First-principles data

- W2MoSe6 (P-6m2), biaxially strained by +1.5% in the (0001) plane: GFN1-xTB (tight binding) (remark: doubtful: it relaxed to a cell whose proportions differ from the given one's by over 8%) hole effective mass m_h* harmonically averaged over directions 0.703 mₑ, E_strain 4.858 meV/atom, average in-plane stress (tensile positive) 2.566 GPa
- BaSrC4 (Cm), 1:1 superlattice: rMS-RPBEl (remark: doubtful) hole effective mass m_h* harmonically averaged over directions 2.823 mₑ
- Mg2SnS4 (I-42m): DFT-r2SCAN (remark: doubtful) hole effective mass m_h* harmonically averaged over directions 0.803 mₑ
- Cd3Zn2Se3TeS (Cm): PBEsol+D3(BJ) hole effective mass m_h* harmonically averaged over directions 0.499 mₑ
- Zn3CdO2SeS (P1): DFT-PBEsol hole effective mass m_h* harmonically averaged over directions 0.263 mₑ, isotropic shear modulus μ (Hill approximation) 27.90 GPa, Young's modulus E in the Hill approximation 76.19 GPa, max. Γ phonon freq. (computed cell) 458.1 cm-1, Zn3CdO2S2–Zn3CdO2Se2 mixing energy (C2 endmembers as reference) 4.140 meV/atom, Poisson's ratio (Hill) 0.365
- ScAuSnS3 (Cmcm): DFT-PBEsol (remark: doubtful: the gap is so narrow that the bands may be inverted) hole effective mass m_h* harmonically averaged over directions 0.371 mₑ
- C16H14IN3S2 (P1), at 3 GPa: rVV10 (remark: doubtful) hole effective mass m_h* harmonically averaged over directions 6.559 mₑ
- Mg3Zn4Se7 (R3m): DFT-PBEsol hole effective mass m_h* harmonically averaged over directions 0.357 mₑ, isotropic shear modulus μ (Hill approximation) 20.67 GPa, Young's modulus E in the Hill approximation 55.26 GPa, elastic tensor component C11 90.45 GPa, elastic tensor component C12 41.01 GPa